Simulation summary

Rb4KTlCd2Ga2Se8 (P1) by HSE06 -> total spin moment 0.00 μB/formula unit
Mg10FeO11 (P-1) by r2SCAN+U -> total spin moment 4.00 μB/formula unit
CaTh(PO4)2 (I-4m2) by r2SCAN -> total spin moment 0.00 μB/formula unit
SrNi4B (Pnma) by r2SCAN -> total spin moment 0.00 μB/formula unit
Zr6Sb2N (C2/m) by r2SCAN -> total spin moment 0.00 μB/formula unit
Zn8TeSe2S5 (P1) by r2SCAN -> total spin moment 0.00 μB/formula unit
Hf4SiN3 (P6_3/mmc) by r2SCAN -> total spin moment 0.00 μB/formula unit
MgSb4Te7 (P-3m1) by optB86b-vdW -> total spin moment 0.00 μB/formula unit
ScNi3 (P63/mmc) by r2SCAN (remark: the magnetic order is undecided) -> total spin moment 0.57 μB/formula unit
BiVO2Se2 (Cmmm) by optB88-vdW (remark: another spin order may be lower) -> total spin moment 0.73 μB/formula unit
SrSi (P212121) by r2SCAN -> total spin moment 0.00 μB/formula unit
Pt3Au (I4/mmm) by r2SCAN -> total spin moment 0.00 μB/formula unit